r²SCAN+rVV10 gives GeB$_4$O$_7$ [P2$_1$2$_1$2, no. 18] a net magnetic moment of 0.00 μB/formula unit. rev-vdW-DF2 predicts that Ti$_2$PoS$_3$ [P-6m2, no. 187] (remark: the magnetic order is undecided) has a net moment per formula unit of 1.07 μB. r2SCAN meta-GGA gives Ta$_2$NbRe$_2$ [I4/mmm, no. 139] a total magnetic moment per formula unit of 0.00 μB. DFT (PBEsol) predicts that CsPt$_2$SnGe [I4mm, no. 107] has a net magnetic moment of 0.00 μB per formula unit.